Calculated properties

Formula & Symmetry & Functional & Remark & Density of states within about 0.2 eV of the Fermi level [states/eV per atom] \\
\hline
AgIn2Sn & Cm & PBEsol & doubtful & 0.424 \\
CdZn & Pm-3m & LDA & - & 0.385 \\
W$_{6}$InSn & Pm$\bar{3}$ & LDA & - & 0.547 \\
IrPtGe$_{4}$ & P4/mmm & r²SCAN & - & 0.223 \\